DFT results

CoZnKH6 (No. 149) / HSE06 / calculated min. direct gap 3.734 eV